Computed values

tetragonal Zr5In4Ga (space group P4/mmm, #123) | DFT (r2SCAN) | electric field gradient V_zz at Ga -9.68 ×10²¹ V/m² | EFG asymmetry parameter η at the Ga site 0.00 | Ga quadrupolar coupling magnitude 40.0 MHz | maximum gallium nuclear quadrupole resonance (NQR) frequency 20.0 MHz
cubic RbCs2P (space group Fm-3m, #225) | DFT-PBEsol | lowest Γ-point phonon frequency excluding acoustic modes (imaginary reported as negative) 55.69 cm-1 | birefringence Δn (n_e − n_o) 0.000
monoclinic Ba2V3O9 (space group P21, #4) | PBEsol+U | maximum effective transverse piezoelectric stress constant of a clamped thin film 0.57 C/m2 | highest figure of merit for piezoelectric energy harvesting 2.0 GPa
monoclinic Bi2Si2O7 (space group C2/m, #12), interstitial As | r2SCAN, against HSE06's band edges | depth of the donor charge transition level from the CBM 1.21 eV | acceptor CTL w.r.t. VBM 2.27 eV | ionisation energy of the defect's deepest level with respect to the closer band edge 1.29 eV
tetragonal In12Bi3Sb (space group P4/mmm, #123) | r2SCAN+rVV10 | interband ε_2 at 3 eV 11 | interband ε_2 at 5 eV 1.9
orthorhombic AgCu4AuSn2 (space group Pmm2, #25) | DFT (r2SCAN) | calculated electronic band gap 0.00 eV
OsOF4 (space group P21/c) | r2SCAN+rVV10 | average partial charge on osmium by Bader partitioning 2.79 e | average partial charge on oxygen by Bader partitioning -0.51 e | average partial charge on fluorine by Bader partitioning -0.57 e
triclinic Fe21O23 (space group P1, #1) | r2SCAN+U | bulk elastic modulus 161 GPa
trigonal LiTaTeO6 (space group P-31c, #163) | DFT (r2SCAN) | optical dielectric constant calculated with r2SCAN 4.66
Fdd2 Ba3P4(110) on Fm-3m MgO(100) | r2SCAN+rVV10 | ideal work of separation (W_sep) 0.447 J m⁻² | shortest distance across the interface 2.73 Å | dipole potential step across the interface 0.0980 eV
rhombohedral K3CePu3Se8 (space group R-3m, #166) | r2SCAN+rVV10 | current spin polarization 100 %
Ba2MgGa4Al3 (space group P-4m2) | DFT (r2SCAN) | reflectance at 450 nm 59 % | reflectance at 550 nm 58 % | reflectance at 633 nm 55 % | reflectance at 650 nm 54 %
Tl3NbS4 (space group I-43m) | r2SCAN+rVV10 and r2SCAN (remark: signs depend on the cell's orientation) | piezoelectric constant e14 -0.50 C/m2
Rb5LiO2Te (space group P4/mmm), O on Te's site | r2SCAN+rVV10 with HSE06 band edges | unpaired electron count at charge +1 1 | unpaired electron count at charge 0 0.00
Mg2AgZn16 (space group R3m) | DFT (r2SCAN) | absorption cross section per unit volume of a small sphere in water from 400 to 700 nm 6.8 μm²/μm³ | absorption cross section per unit volume of a small sphere in water from 700 to 1350 nm 2.4 μm²/μm³
trigonal Hg3Cd4Te6I2 (space group P3m1, #156) | r2SCAN+rVV10 | shear modulus G 10 GPa | Young's modulus (Y) 26 GPa
monoclinic FePd6 (space group C2/m, #12) | DFT (r2SCAN) | shear modulus G 61 GPa | Young's modulus (Y) 165 GPa
rhombohedral Cs3Ag3As2 (space group R-3m, #166) | PBEsol, with HSE06's band energies | product of the hole mobility and the 3/2 power of the relative DOS effective mass 44 cm²/Vs | μ_h ⊥ c (tetragonal, trigonal or hexagonal) 5 cm²/Vs
tetragonal Zn2SiTe4 (space group I-42m, #121), electrons | HSE06 + spin-orbit coupling | Seebeck coefficient at 300 K and a carrier concentration of 1e+18 cm⁻³ -419 μV K⁻¹ | Seebeck coefficient at 300 K and a carrier concentration of 1e+19 cm⁻³ -228 μV K⁻¹ | Seebeck coefficient at 300 K and a carrier concentration of 1e+20 cm⁻³ -80 μV K⁻¹ | Seebeck coefficient at 300 K and a carrier concentration of 1e+21 cm⁻³ -39 μV K⁻¹
Zr6CN (space group P-31c), (2-1-12) surface, ending in half a plane of C over 2 Zr | DFT (r2SCAN) | displacement of surface carbon atoms away from the middle of the slab -1.27 Å
monoclinic Ca6PN2I3 (space group C2/m, #12) | r2SCAN+rVV10 | calculated min. direct gap 2.40 eV | bandgap calculated with spin–orbit coupling (SOC) 2.36 eV
Ca4GeBi (space group C2/c) | DFT (r2SCAN) | magnetic moment per atom 0.06 μB/atom
CrCo3Ni4 (space group I4/mmm) | DFT (r2SCAN) | calculated electronic band gap 0.00 eV
orthorhombic TiMo3Te8 (space group Pmm2, #25), Bi on the Te site (site 3 of 4), 1/16 substitution | rVV10 | substitution energy E_sub 1.14 eV